SbGaSe$_2$Te (C2/m) by r2SCAN+D3(BJ) → volume of the unit cell 522.7 Å³, number of formula units Z 4
WS$_3$ (P6/mmm) by DFT (PBE) → volume of the unit cell (Z = 3) 333.9 Å³
CuAu2NbTe4 (P-42m) by r2SCAN meta-GGA → volume of the unit cell (Z = 1) 234.6 Å³, volume per atom 29.33 Å³
zinc-blende Si$_{0.5}$Ge$_{0.5}$ (F$\bar{4}$3m) by DFT (PBEsol) → volume of the unit cell (8 atoms) 171.6 Å³
Ba2PtCoSb2 (P-6m2) by r2SCAN meta-GGA (remark: doubtful) → volume of the unit cell 179.7 Å³, number of formula units Z 1
InGa2Al2N5 (Cm) by r2SCAN meta-GGA → volume of the unit cell (20 atoms) 234.1 Å³
YTbNBr$_3$ (C2/m) by r2SCAN+rVV10 → volume of the unit cell (24 atoms) 611.5 Å³, volume per atom 25.48 Å³
NaLiSO$_4$ (I$\bar{4}$) by r2SCAN meta-GGA → volume of the unit cell (Z = 2) 188.3 Å³
norsethite MgBaC$_2$O$_6$ (R$\bar{3}$m) by PET-OMAD-S (machine-learned potential) → volume of the unit cell (hexagonal axes, 30 atoms) 362.3 Å³
LaTi2O5F (P1) by DFT (PBEsol) → volume of the unit cell 237.6 Å³, number of formula units Z 2
VTlNa$_2$Br$_6$ (P1) by r2SCAN+U+rVV10 → volume of the unit cell (10 atoms) 298.2 Å³
Mo$_2$VLa$_2$TlO$_{12}$ (C2/c) by r2SCAN meta-GGA → volume of the unit cell (Z = 4) 1059 Å³, volume per atom 14.71 Å³
CaRu2SiAs (P4/nmm) by r2SCAN+rVV10 → volume of the unit cell (Z = 2) 171.9 Å³
Ru3IrNiAl5 (P4mm) by OFR2 → volume of the unit cell 129.3 Å³, number of formula units Z 1
AuAgPd$_8$ (P2/m) by EAM (force field) → volume of the unit cell (10 atoms) 151.3 Å³
cubic Laves phase Co$_2$La by DFT (PBEsol) → volume of the unit cell (24 atoms) 363.5 Å³, volume per atom 15.15 Å³
Zr$_4$Sr$_4$O$_{11}$ (Pm) by r2SCAN meta-GGA → volume of the unit cell (Z = 1) 278.5 Å³, volume per atom 14.66 Å³
ZrCeSrBaO$_6$ (P$\bar{1}$) by r2SCAN meta-GGA → volume of the unit cell 309.8 Å³, number of formula units Z 2
Li4TiS4 (I222) by r2SCAN+rVV10 → volume of the unit cell 351.5 Å³, number of atoms in the cell 18, volume per atom 19.53 Å³
HgCaSrGe (I$\bar{4}$m2) by HSE06 hybrid DFT → volume of the unit cell 223.8 Å³, number of formula units Z 2, volume per atom 27.98 Å³
ReSTe (F$\bar{4}$3m) by DFT (PBE) → volume of the unit cell 1067 Å³, number of formula units Z 16
SnBi$_2$S$_5$ (Pbam) by r2SCAN+rVV10 → volume of the unit cell (16 atoms) 363.7 Å³
Sm$_3$O$_4$Br (Cmcm) by DFT (PBE) → volume of the unit cell 610.9 Å³, number of atoms in the cell 32
TiCa$_3$O$_5$ (I4/mcm) by MACE-MPA-0 (machine-learned potential) → volume of the unit cell (36 atoms) 491.5 Å³